Calculated properties

r²SCAN run on Ba2IrGe2 (C2/m) finished: elastic stiffness C44 = 15.4 GPa, elastic stiffness C55 = 21.5 GPa, elastic stiffness C66 = 25.2 GPa, elastic stiffness C15 = 8.2 GPa, elastic stiffness C25 = 2.9 GPa, elastic stiffness C35 = -6.5 GPa
r²SCAN run on Sr2RhIrN2 (Pmmm) finished: elastic stiffness C11 = 404 GPa, elastic stiffness C12 = 50.3 GPa, elastic stiffness C13 = 48.3 GPa, elastic stiffness C22 = 312 GPa, elastic stiffness C23 = 50.6 GPa, elastic stiffness C33 = 124 GPa